First-principles data

V5S8 (space group C2/m), at 600 K by r2SCAN meta-GGA => cubic force at classical thermal amplitudes (% of harmonic) 24, four-phonon percentage of the total scattering rate of heat-carrying phonons 15, off-diagonal contribution to lattice thermal conductivity in percent 9
Ga<sub>3</sub>Sb<sub>2</sub>As (space group P-1, No. 2) by DFT (PBEsol) => E<sub>form</sub> -0.09 eV/atom